DFT results

SrRh₂Zn [R3̄m, rhombohedral]; r2SCAN; Vzz(Sr) -9.86 ×10²¹ V/m²; (Vxx − Vyy)/Vzz at the Sr site 0.00; magnitude of the Sr quadrupole coupling constant 72.7 MHz; highest-frequency Sr NQR line 12.1 MHz; Vzz(Rh) -1.22 ×10²¹ V/m²; (Vxx − Vyy)/Vzz at the Rh site 0.00